With r2SCAN+rVV10, we obtain for tetragonal lanthanum diselenide (LaSe2) (space group I4/mmm) a mean Bader basin volume (La) of 20.6 Å³ and a mean Bader basin volume (Se) of 28.0 Å³. Calculations on cubic IrPdCuGa (space group F-43m) with r²SCAN yield a nearest neighbours (Ir–Cu) of 2.60 Å, a nearest neighbours (Ir–Ga) of 2.60 Å and a nearest neighbours (Pd–Cu) of 2.60 Å. With r²SCAN, we obtain for monoclinic Sr5In (space group C2/m) a resistivity times mean free path along worst axis of 93.8 ×10⁻¹⁶ Ω m². Calculations on tetragonal Ca2Cu3AuAs4 (space group P-4m2) with r²SCAN yield a field gradient Vzz (Ca) of 0.58 ×10²¹ V/m², a field gradient's asymmetry (Ca) of 0.19, a quadrupole coupling size (Ca) of 0.573 MHz and a highest NQR line (Ca) of 0.122 MHz. With HSE06+SOC, we obtain for tetragonal In2GeTe4 (space group I-4) a undoped conductivity over relaxation time (a, 600 K) of 0.0011 ×10¹⁸ per Ω m s, a undoped conductivity over relaxation time (a, 900 K) of 0.051 ×10¹⁸ per Ω m s, a undoped conductivity over relaxation time (c, 600 K) of 0.00059 ×10¹⁸ per Ω m s and a undoped conductivity over relaxation time (c, 900 K) of 0.025 ×10¹⁸ per Ω m s. Calculations on the cubic Ba2CaSeO6(110) surface (space group Fm-3m) (terminated by 2 O, with Ba2CaSeO2 beneath, from the bulk band edges) with r²SCAN yield a surface electron affinity of 2.83 eV. With r2SCAN+rVV10, we obtain for BaSeS3 (space group Pnma) an electron density of states mass of 0.75 m_e, an effective density of conduction states at 300 K of 1.6e+19 per cm³, a distance to the next conduction band of 0.37 eV, a hole mass of 1.3 m_e, a hole density of states mass of 5.4 m_e and an effective density of valence states at 300 K of 3.1e+20 per cm³. With r2SCAN+rVV10, we obtain for RbTlSiTe2S (space group C2/m) a nearest neighbours (Si–S) of 2.19 Å, a nearest neighbours (Si–Te) of 2.46 Å, a nearest neighbours (Tl–Te) of 3.18 Å and a nearest neighbours (Rb–S) of 3.50 Å. With a learned potential, we obtain for amorphous Si52La35Y13 oxynitride with 6% N a density of 4.356 g/cm³, a number density of 69.710 atoms/nm³ and a mean coordination of the cations of 5.500. Calculations on monoclinic K2PaI8 (space group C2/m) with r2SCAN+rVV10 yield a formation energy of -1.11 eV/atom. Calculations on BaPdBi (space group P63/mmc) with r2SCAN+rVV10 yield a states at the Fermi level of 0.88 per eV per atom. Calculations on hexagonal TiVInC (space group P-6m2) with r²SCAN yield a volume of 14.1 Å³/atom. With r2SCAN+rVV10 with HSE06 band edges, we obtain for F incorporated on the S sublattice in orthorhombic Sr3TeS2 (space group Immm) (at the allowed chemical potentials that minimize its formation energy) a formation energy with Fermi level in mid gap of -0.15 eV. With r2SCAN+U, we obtain for La4MgMo2O12 (space group P-1) an elastic constant (C44) of 70.0 GPa, an elastic constant (C55) of 55.4 GPa, an elastic constant (C66) of 54.8 GPa, an elastic constant (C14) of 8.5 GPa, an elastic constant (C15) of 3.0 GPa and an elastic constant (C16) of 4.5 GPa. With r2SCAN+U, we obtain for triclinic Cu2Co(AsO4)2 (space group P-1) an energy above hull of 30 meV/atom and a density of 5.00 g/cm³. With r2SCAN with HSE06 band edges, we obtain for Ga incorporated on the Sn sublattice in trigonal AlSnSbO6 (space group P-31c) (at the allowed chemical potentials that minimize its formation energy) (remark: further charges may be stable) a formation energy with Fermi level in mid gap of 1.72 eV.